formula & space group & method & result \\
\hline
rhombohedral TlInPb$_{2}$ & R-3m, no. 166 & DFT-PBEsol & square-wire resistivity ρ (w = 8 nm, T = 300 K) 26.8 μΩ cm \\
rhombohedral Hf$_{3}$H$_{2}$S$_{2}$ & R-3m, no. 166 & DFT-PBEsol & net magnetic moment μ 0.00 μ_B/atom \\
tetragonal KHgBrCl & I4/mmm, no. 139 & DFT-HSE06 & calculated smallest direct band-gap energy E$_{g}$,dir 2.59 eV \\
CoNiBe3 & I4mm & DFT-r2SCAN & theoretical density 5.70 g/cm³; energy above the lowest-energy combination of other phases 20 meV atom⁻¹; cohesive energy (E$_{coh}$) 4.47 eV atom⁻¹; Fermi-level density of states 0.21 per eV per atom \\